DFT results

Task: estimate the DFT-HSE06 result for the point defect Na_{Zn} in amorphous O-In-Ga-Zn (14.3 at.% In, 14.3 at.% Ga and 14.3 at.% Zn, balance O) (site-to-site average) (remark: this method missed its lab check; a learned potential made the glass).
Answer: vertical (Franck–Condon) 0 → -1 transition level above the VBM 2.39 eV and E_CBM − ε_vert(0→-1) 0.32 eV

Task: estimate the DFT-HSE06 result for W on the Nb site in amorphous Nb28.57O71.43 (mean across sites) (remark: this method missed its lab check; a learned potential made the glass; only 2 of 6 sites gave a value).
Answer: vertical (Franck–Condon) -1 → 0 transition level above the VBM 3.81 eV and E_CBM − ε_vert(-1→0) 0.53 eV

Task: estimate the DFT-HSE06 result for Be on the La site in amorphous La40O60 (mean across sites) (remark: this method missed its lab check; a learned potential made the glass).
Answer: vertical (Franck–Condon) 0 → -1 transition level above the VBM 2.69 eV and E_CBM − ε_vert(0→-1) 2.08 eV

Task: estimate the DFT-HSE06 result for a native O interstitial in amorphous Si36.36O45.45N18.18 (mean across sites) (remark: this method missed its lab check in oxides; a learned potential made the glass; HSE06 spreads holes too much in silica; only 1 of 6 sites gave a value).
Answer: vertical (Franck–Condon) -1 → 0 transition level above the VBM 0.60 eV, E_CBM − ε_vert(-1→0) 4.72 eV, vertical (Franck–Condon) -2 → -1 transition level above the VBM 1.06 eV and E_CBM − ε_vert(-2→-1) 4.01 eV

Q: What does DFT-HSE06 give for interstitial C in amorphous Ta2O5 (mean over sites) (remark: this method missed its lab check; a learned potential made the glass)?
A: The vertical (Franck–Condon) -3 → -2 transition level above the VBM is 2.39 eV, the E_CBM − ε_vert(-3→-2) is 2.50 eV, the vertical (Franck–Condon) -3 → -4 transition level above the VBM is 4.31 eV, the E_CBM − ε_vert(-3→-4) is 0.60 eV, the vertical (Franck–Condon) -4 → -3 transition level above the VBM is 2.33 eV and the E_CBM − ε_vert(-4→-3) is 2.55 eV.

Task: estimate the DFT-HSE06 result for Zn on Ga's site in amorphous Ga2O3 (mean over sites) (remark: this method missed its lab check; a learned potential made the glass).
Answer: vertical (Franck–Condon) 0 → -1 transition level above the VBM 2.93 eV and E_CBM − ε_vert(0→-1) 0.84 eV

Task: estimate the DFT-HSE06 result for Mn on the Hf site in amorphous Hf33.33O66.67 (mean across sites) (remark: this method missed its lab check; a learned potential made the glass).
Answer: vertical (Franck–Condon) -1 → -2 transition level above the VBM 4.60 eV, E_CBM − ε_vert(-1→-2) 1.02 eV, vertical (Franck–Condon) -2 → -1 transition level above the VBM 1.21 eV and E_CBM − ε_vert(-2→-1) 4.40 eV

Q: What does DFT-HSE06 give for Nb on the Al site in amorphous Mg14.29Al28.57O57.14 (mean across sites) (remark: this method missed its lab check; a learned potential made the glass; often inside a band)?
A: The vertical (Franck–Condon) +1 → 0 transition level above the VBM is 5.47 eV and the E_CBM − ε_vert(+1→0) is -0.26 eV.